DFT results

Ga2Si2O7 [C2/c], (11-1) surface by G0W0@r2SCAN, with the vacuum from r2SCAN => G0W0 ionization potential of the most stable surface 10.26 eV, electron affinity χ of the lowest-energy surface from G_0W_0 3.01 eV